Computed values

r²SCAN gives Ca1 In2 O6 Pb1 (R3, no. 146) an energy above hull of 25 meV/atom, a cohesive energy of 4.56 eV/atom, a density of 7.04 g/cm³ and a formation energy with spin-orbit coupling of -1.856 eV/atom.

PBEsol gives a Pd dopant on a Ni site (PdNi) (site 2 of 2) in alpha-NiMoO4 (1 out of 4) a substitution energy of 2.03 eV.

r²SCAN gives Be1 O1 (P42/mnm, no. 136) a density of 2.92 g/cm³, an energy above competing phases of 15 meV/atom and a cohesive energy of 6.28 eV/atom. As measured, it has a density of 2.69 g/cm³ (rutile, high-temperature form, above about 2050 C). As measured, Be1 O1 (P63mc) has a cohesive energy of 281 kcal/mol.

PBEsol+DMFT predicts that Mn3Fe5 (R32) has a largest lasting moment of a d shell in the paramagnet of 3.242 μB and a largest instantaneous moment of a d shell of 3.489 μB.

r2SCAN and HSE06 predicts that T′-phase Sm2CuO4 has a highest polar longitudinal frequency of 649 cm-1.

r²SCAN predicts that Al5 Ti1 Zr6 (Immm, no. 71) has a states at the Fermi level per eV per atom of its element (Zr 4d) of 0.92, a states at the Fermi level per eV per atom of its element (Ti 3d) of 0.97 and a states at the Fermi level per eV per atom of its element (Al 3p) of 0.23.

rev-vdW-DF2 gives Cl1 H4 N1 (R3m, no. 160) a volume of 11.6 Å³ per atom.

r2SCAN+U predicts that F4 Mn1 Rb1 (P21/c, no. 14) (evaluated at temperature T = 300 K) has a median free path (heat carriers) of 2.3 nm, a median speed (heat carriers) of 1.9 km/s and a median lifetime (heat carriers) of 1.5 ps.

r²SCAN gives In1 Pd6 Sb1 (P4/mmm, no. 123) an absorption of a small sphere in water (400 to 700 nm) of 14 μm²/μm³ and an absorption of a small sphere in water (700 to 1350 nm) of 3.0 μm²/μm³.

r2SCAN+rVV10 gives Al2 Ba1 S6 Sn1 (C2/c, no. 15) an energy of formation of -1.29 eV per atom.

r2SCAN+rVV10 with HSE06 band edges predicts that an In-on-Sb antisite (InSb) in Cl1 In1 S4 Sb2 (C2/m, no. 12) (Wyckoff site 4i, x = 0.45, y = 0, z = 0.22) (remark: further charges may be stable) has a zero phonon line (hole capture at charge -2) of 1.60 eV, a relaxation energy (hole capture at charge -2) of 0.62 eV, a mean phonon energy (hole capture at charge -2) of 20 meV, a lower bound on the Huang Rhys factor (hole capture at charge -2) of 30.3, a classical barrier to nonradiative capture (hole capture at charge -2) of 0.38 eV and an emission peak if radiative (hole capture at charge -2) of 0.98 eV.

r2SCAN+rVV10 shifted to the HSE06 gap predicts that Fr4 O4 Rh1 (C2/m, no. 12) has a refractive index at 589 nm (at 34° from a) of 1.96, a refractive index at 589 nm (along b) of 2.34 and a refractive index at 589 nm (at 53° from c) of 2.36.

r²SCAN predicts that Ca4 Pd2 Zn3 (C2/m, no. 12) has a states at the Fermi level of 0.53 per eV per atom.

r²SCAN predicts that C6H4N2Se (P21/c, no. 14) has a r2SCAN gap without the coupling of 3.50 eV.

r2SCAN+rVV10 gives a (2 -1 2)-oriented Al1 Cu1 Mg3 Te5 surface (P1, no. 1) a surface energy of 0.49 J/m².

r²SCAN predicts that Ca1 Cu1 O2 (Cmmm, no. 65) (evaluated at temperature T = 600 K) has a median free path (heat carriers) of 2.7 nm, a median speed (heat carriers) of 3.8 km/s and a median lifetime (heat carriers) of 0.74 ps.

PET-OMAD-S (machine-learned potential) predicts that Ge2 Hf2 S1 Se1 (P4mm, no. 99) has an elastic constant C44 of 68.53 GPa, a Poisson's ratio (Hill average) of 0.259, a longitudinal speed of sound in a polycrystal of 4.749 km/s, a transverse speed of sound in a polycrystal of 2.709 km/s and an elastic Debye temperature of 344.5 K.

HSE06 gives the (11-20) surface of Cu2Al3 (P-3m1) (8.2 Å film) a work function of 4.50 eV.

r2SCAN+rVV10 predicts that C15H17N3OS (P-1, no. 2) has an electron mass (at 12° from b) of 2.6 m_e and an electron mass (at 12° from the normal to the bc plane) of 6.8 m_e.

PET-MAD-S 1.6 (machine-learned potential) gives Hf1 N3 Ti1 Zr1 (P-6m2, no. 187) a lowest optical phonon at the zone centre (negative if imaginary) of 76.45 cm⁻¹.

HSE06+SOC gives holes in the valence band of Cd1 Se3 Zn2 (Cc, no. 9) a Seebeck coefficient at 600 K (doping 1e+18 per cm³) of 600 μV/K, a Seebeck coefficient at 600 K (doping 1e+19 per cm³) of 403 μV/K, a Seebeck coefficient at 600 K (doping 1e+20 per cm³) of 217 μV/K and a Seebeck coefficient at 600 K (doping 1e+21 per cm³) of 86 μV/K.

r²SCAN gives Co4 Ta1 Ti5 (P4/mmm, no. 123) a magnetisation of 0.27 T and a spin polarisation at Fermi level of 31 %.

r²SCAN gives Ti2Ni2Zn (P4/mbm) a nearest neighbours (Ti–Ni) of 2.44 Å and a nearest neighbours (Ni–Zn) of 2.67 Å.

HSE12s predicts that Al1 Nb2 V3 (R-3m, no. 166) (+2.4% biaxial (11-20) strain at constant perpendicular cell length) has a density of states within about 0.2 eV of the Fermi level of 0.861 states/eV per atom, an energy relative to the unstrained cell of 21.72 meV/atom and a mean in-plane stress, positive in tension of 9.111 GPa.

r2SCAN+U predicts that Ca1 Mg6 Ni1 O8 (P4/mmm, no. 123) (evaluated at temperature T = 300 K) has a frequency below which heat is carried (50%) of 94 cm-1 and a frequency below which heat is carried (90%) of 274 cm-1.

r2SCAN+rVV10 predicts that zinc-blende BeTe(111)B on orthorhombic BaSi2O5(100) has a work of separation of 0.91 J/m², a shortest distance across of 1.49 Å and an interface dipole of 3.23 eV.

r²SCAN predicts that YPt2GaAl (I-4m2) has a field gradient Vzz (Y) of 8.83 ×10²¹ V/m², a field gradient's asymmetry (Y) of 0.00, a field gradient Vzz (Ga) of -1.51 ×10²¹ V/m², a field gradient's asymmetry (Ga) of 0.00, a quadrupole coupling size (Ga) of 6.26 MHz and a highest NQR line (Ga) of 3.13 MHz.

r2SCAN+rVV10 gives As1 F6 H3 O1 (P-1, no. 2) a distance to the next valence band of 0.01 eV.

r2SCAN+rVV10 gives C10H13Cl2N3O4 (P-1, no. 2) a nearest neighbours (C–Cl) of 1.73 Å.

r2SCAN+rVV10 with HSE06 band edges gives trigonal BaMg2As2(0001) deposited on tetragonal BaTiO3(210) a valence offset (film less substrate) of 2.44 eV and a conduction offset (film less substrate) of 0.728 eV.

r2SCAN+rVV10 predicts that Cl6 Li1 Nb1 Rb2 (C2/m, no. 12) has a net moment of 0.00 μB per atom.

HSE06+SOC predicts that conduction electrons in Al1 K1 Te2 (I4/mcm, no. 140) has a highest power factor over relaxation time (with a coefficient of at least 100 microvolt per K, 300 K) of 2.4 ×10¹⁰ W/(m K² s) and a highest power factor over relaxation time (with a coefficient of at least 100 microvolt per K, 600 K) of 12 ×10¹⁰ W/(m K² s).